At the DFT (r2SCAN) level, Al2AsSb in I-42d shows a volume of the unit cell of 415.6 Å³ and a number of atoms in the cell of 16.
At the DFT (r2SCAN) level, Mg3ZnC4N8 in #166 shows a volume of the unit cell (hexagonal axes) of 517.9 Å³ and a number of formula units Z of 3.
According to PET-OMAD-S (machine-learned potential), LaAlGe in I41md has a volume of the unit cell (Z = 4) of 275.0 Å³ and a volume per atom of 22.92 Å³.
At the r2SCAN+rVV10 level, Ba3TiSi2O9 in #15 shows a volume of the unit cell (Z = 4) of 1050 Å³.
At the r2SCAN+rVV10 level, Ca(ClO2)2 (calcium chlorite) in #2 shows a volume of the unit cell of 99.19 Å³ and a number of formula units Z of 1.
At the DFT (PBEsol) level, the aluminum lead oxide AlPbO3 in #162 shows a volume of the unit cell (Z = 2) of 149.8 Å³ and a volume per atom of 14.98 Å³.
According to DFT (PBEsol), the gallium aluminum phosphide Ga2AlP3 in #21 has a volume of the unit cell of 485.7 Å³ and a number of formula units Z of 4.
At the DFT (r2SCAN) level, DyTh2 in P-3m1 shows a volume of the unit cell (3 atoms) of 96.24 Å³ and a volume per atom of 32.08 Å³.
According to MACE-MPA-0+D3(BJ) (machine-learned potential), the zirconium titanium sulfide ZrTiS4 in #10 has a volume of the unit cell of 124.4 Å³, a number of atoms in the cell of 6 and a volume per atom of 20.73 Å³.
At the DFT (r2SCAN) level, Ag7Au4Sb in C2/m shows a volume of the unit cell (24 atoms) of 432.7 Å³.
According to DFT (r2SCAN), LaTa2Ge2 in I4/mmm has a volume of the unit cell of 207.0 Å³ and a number of formula units Z of 2.
At the DFT (PBEsol) level, the hafnium titanium niobium nitride HfTiNbN3 in #107 shows a volume of the unit cell (Z = 2) of 126.4 Å³ and a volume per atom of 10.53 Å³.
At the DFT (PBEsol) level, the lead tin zinc telluride PbSnZn2Te4 in #12 shows a volume of the unit cell of 429.9 Å³, a number of atoms in the cell of 16 and a volume per atom of 26.87 Å³.
At the PET-OMAD-S (machine-learned potential) level, defect chalcopyrite zinc indium selenide shows a volume of the unit cell (Z = 2) of 370.3 Å³.
At the TM level, the Y-Au-Pd compound Y2AuPd3 in #99 shows a volume of the unit cell (6 atoms) of 114.9 Å³.
According to AFQMC, B1 sodium fluoride has a volume of the unit cell (8 atoms) of 97.31 Å³.
According to DFT (PBEsol), the tin lead telluride SnPbTe2 in #123 has a volume of the unit cell of 128.9 Å³ and a number of formula units Z of 1.
According to MACE-MPA-0 (machine-learned potential), the cesium sodium silver oxide CsNa2AgO2 in #139 has a volume of the unit cell of 239.2 Å³ and a number of atoms in the cell of 12.
According to DFT (r2SCAN), the radium bismuth oxide Ra8Bi4O17 in #8 has a volume of the unit cell (Z = 2) of 1104 Å³.
According to DFT (r2SCAN), the Ca-Co-Ni-In compound Ca2CoNiIn4 in #38 (remark: doubtful: a missing or small moment may come from starting with too little spin, or none) has a volume of the unit cell (Z = 2) of 340.5 Å³.
At the HSEsol level, TlBrCl in #42 shows a volume of the unit cell (24 atoms) of 850.1 Å³ and a volume per atom of 35.42 Å³.
According to DFT (r2SCAN), the Ba-Ir-Al-Sn compound Ba2Ir2Al7Sn in #10 has a volume of the unit cell (12 atoms) of 265.9 Å³ and a volume per atom of 22.16 Å³.
According to WC, PdSb2 in Pnnm has a volume of the unit cell of 143.4 Å³ and a number of formula units Z of 2.
According to r2SCAN+rVV10, Ni2TeS2 in #143 has a volume of the unit cell (70 atoms) of 1244 Å³.
At the DFT (PBEsol) level, the Ta-Nb-W compound Ta4NbW5 in #65 shows a volume of the unit cell of 329.8 Å³ and a number of formula units Z of 2.
According to HISS, Co2N in Pnnm (remark: doubtful: it relaxed to a cell whose proportions differ from the given one's by over 8%) has a volume of the unit cell (Z = 2) of 52.42 Å³.
According to DFT (r2SCAN), PtCo2CuRuAl5 in #8 has a volume of the unit cell (Z = 2) of 277.0 Å³.
At the MACE-MPA-0 (machine-learned potential) level, IrPt in Pmma shows a volume of the unit cell of 60.32 Å³, a number of formula units Z of 2 and a volume per atom of 15.08 Å³.
According to DFT (r2SCAN), the lanthanum magnesium germanide La4Mg7Ge6 in #12 has a volume of the unit cell (34 atoms) of 810.9 Å³.
At the DFT (PBEsol) level, α-quartz germania in #152 shows a volume of the unit cell (Z = 3) of 122.8 Å³.
At the DFT (r2SCAN) level, the aluminum boride Al2B5 in #12 shows a volume of the unit cell of 245.6 Å³ and a number of formula units Z of 4.
At the hybrid DFT (HSE06) level, ThP2S6 in #84 shows a volume of the unit cell (18 atoms) of 493.6 Å³ and a volume per atom of 27.42 Å³.